Crystal  Space group  Theory  Result
Ga₂In₂PAs₃  P3m1, #156  LDA  cell volume V 193.7 Å³; number of formula units Z 1
GaCuAg  I4mm, #107  PET-OMAD-S (machine-learned potential)  conventional cell volume 86.17 Å³; number of atoms in the cell 6; volume per atom 14.36 Å³
Cr₂Cs₂Cl₅F  Cc, #9  r²SCAN+U+rVV10  unit-cell volume 1045 Å³; number of formula units Z 4
Al₂Co₁₅Y₂  R3̄m, #166  r2SCAN  unit cell volume (hexagonal axes, Z = 3) 733.0 Å³
Au₂BaO₄  I4₁/a, #88  PBE+D3  unit cell volume 447.6 Å³; number of formula units Z 4
Au₈Fe₃  C2/m, #12  PBEsol  unit cell volume 346.3 Å³; number of atoms in the cell 22; volume per atom 15.74 Å³
Al₄PSb₃  Pmm2, #25  PBEsol  volume of the unit cell 214.5 Å³; number of formula units Z 1
Hg2MgSeTe2  Cm  PBEsol  unit cell volume 383.5 Å³; number of formula units Z 2